Calculated properties

## tetragonal K2MgB4N4H20 [I41/a], electron carriers
r2SCAN + SOC results
maximum power factor per unit relaxation time (PF/τ) at 300 K: 4.2 ×10¹⁰ W/(m K² s)
maximum power factor per unit relaxation time (PF/τ) at 600 K: 10 ×10¹⁰ W/(m K² s)
maximum power factor per unit relaxation time (PF/τ) at 900 K: 14 ×10¹⁰ W/(m K² s)

## trigonal BiInWO6 [P-31c], electron carriers
r2SCAN + SOC results
maximum power factor per unit relaxation time (PF/τ) at 300 K: 9.9 ×10¹⁰ W/(m K² s)
maximum power factor per unit relaxation time (PF/τ) at 600 K: 25 ×10¹⁰ W/(m K² s)
maximum power factor per unit relaxation time (PF/τ) at 900 K: 36 ×10¹⁰ W/(m K² s)

## Ba3Si2As4 [C2/c], electrons
r2SCAN + SOC results
remark: The undoped crystal's own electrons and holes change the coefficient by 10 μV/K or more up to 10¹⁸ per cm³ at 900 K, and the second set's often at heavier doping and lower temperature too. Those values hang on the gap, and on giving electrons and holes the same relaxation time. r2SCAN usually makes a gap too narrow. HSE06 gives these bands a gap of 1.32 eV
peak relaxation-time-normalized power factor at 300 K with S at least 100 μV K⁻¹ in absolute value: 4.8 ×10¹⁰ W/(m K² s)

## trigonal BaSrAg2As2 [P-3m1], hole carriers
HSE06 + SOC results
maximum power factor per unit relaxation time (PF/τ) at 300 K: 3.6 ×10¹⁰ W/(m K² s)
maximum power factor per unit relaxation time (PF/τ) at 600 K: 12 ×10¹⁰ W/(m K² s)
maximum power factor per unit relaxation time (PF/τ) at 900 K: 22 ×10¹⁰ W/(m K² s)

## monoclinic silver cyanate [P21/m], hole carriers
r2SCAN + SOC results
maximum power factor per unit relaxation time (PF/τ) at 300 K: 15 ×10¹⁰ W/(m K² s)
maximum power factor per unit relaxation time (PF/τ) at 600 K: 33 ×10¹⁰ W/(m K² s)
maximum power factor per unit relaxation time (PF/τ) at 900 K: 47 ×10¹⁰ W/(m K² s)

## tetragonal Hf2ZrNi4Bi2Sb2 [I-42m], hole carriers
r2SCAN + SOC results
remark: The undoped crystal's own electrons and holes change the coefficient by 10 μV/K or more up to 10¹⁸ per cm³ at 600 K and up to 10¹⁹ at 900 K, and the second set's often at heavier doping and lower temperature too. Those values, of which some even have their sign reversed, hang on the gap, and on giving electrons and holes the same relaxation time. HSE06 gives these bands a gap of 0.61 eV
maximum power factor per unit relaxation time (PF/τ) at 300 K: 8.8 ×10¹⁰ W/(m K² s)
maximum power factor per unit relaxation time (PF/τ) at 600 K: 20 ×10¹⁰ W/(m K² s)
maximum power factor per unit relaxation time (PF/τ) at 900 K: 33 ×10¹⁰ W/(m K² s)

## rhombohedral TlLuTe2 [R-3m], hole carriers
r2SCAN + SOC results
remark: The undoped crystal's own electrons and holes change the coefficient by 10 μV/K or more up to 10¹⁸ per cm³ at 900 K, and the second set's often at heavier doping and lower temperature too. Those values hang on the gap, and on giving electrons and holes the same relaxation time. r2SCAN usually makes a gap too narrow. HSE06 gives these bands a gap of 0.79 eV
maximum power factor per unit relaxation time (PF/τ) at 300 K: 1.8 ×10¹⁰ W/(m K² s)
maximum power factor per unit relaxation time (PF/τ) at 600 K: 4.9 ×10¹⁰ W/(m K² s)
maximum power factor per unit relaxation time (PF/τ) at 900 K: 8.9 ×10¹⁰ W/(m K² s)

## monoclinic Zr2TiSnO8 [P2], electron carriers
HSE06 + SOC results
maximum power factor per unit relaxation time (PF/τ) at 300 K: 16 ×10¹⁰ W/(m K² s)
maximum power factor per unit relaxation time (PF/τ) at 600 K: 30 ×10¹⁰ W/(m K² s)
maximum power factor per unit relaxation time (PF/τ) at 900 K: 36 ×10¹⁰ W/(m K² s)

## BaZrO3 [R-3c], holes
r2SCAN + SOC results
maximum power factor per unit relaxation time (PF/τ) at 300 K: 36 ×10¹⁰ W/(m K² s)
maximum power factor per unit relaxation time (PF/τ) at 600 K: 66 ×10¹⁰ W/(m K² s)
maximum power factor per unit relaxation time (PF/τ) at 900 K: 82 ×10¹⁰ W/(m K² s)

## Zr2Pd2AlBi [I-42d], electrons
r2SCAN + SOC results
remark: The undoped crystal's own electrons and holes change the coefficient by 10 μV/K or more up to 10¹⁸ per cm³ at 600 K and up to 10¹⁹ at 900 K, and the second set's often at heavier doping and lower temperature too. Those values hang on the gap, and on giving electrons and holes the same relaxation time. HSE06 gives these bands a gap of 0.68 eV
maximum power factor per unit relaxation time (PF/τ) at 300 K: 12 ×10¹⁰ W/(m K² s)
maximum power factor per unit relaxation time (PF/τ) at 600 K: 30 ×10¹⁰ W/(m K² s)
maximum power factor per unit relaxation time (PF/τ) at 900 K: 51 ×10¹⁰ W/(m K² s)

## trigonal Ba3Se2S [P-3m1], hole carriers
HSE06 + SOC results
maximum power factor per unit relaxation time (PF/τ) at 300 K: 13 ×10¹⁰ W/(m K² s)
maximum power factor per unit relaxation time (PF/τ) at 600 K: 32 ×10¹⁰ W/(m K² s)
maximum power factor per unit relaxation time (PF/τ) at 900 K: 46 ×10¹⁰ W/(m K² s)

## monoclinic SrGa2SiO6 [C2/c], electron carriers
r2SCAN + SOC results
maximum power factor per unit relaxation time (PF/τ) at 300 K: 2.7 ×10¹⁰ W/(m K² s)
maximum power factor per unit relaxation time (PF/τ) at 600 K: 7.6 ×10¹⁰ W/(m K² s)
maximum power factor per unit relaxation time (PF/τ) at 900 K: 14 ×10¹⁰ W/(m K² s)